First-principles data

[r2SCAN meta-GGA] Y3Al2Sn2 [Immm]: intraband plasma frequency = 3.11 eV, rms band velocity at the Fermi level = 3.94 ×10⁵ m/s, ρ_0λ product = 21.3 ×10⁻¹⁶ Ω m², plasma frequency along the direction where it is lowest = 2.66 eV, Drude plasma energy (maximum over directions) = 3.77 eV, resistivity–mean free path product along the best axis = 15.0 ×10⁻¹⁶ Ω m²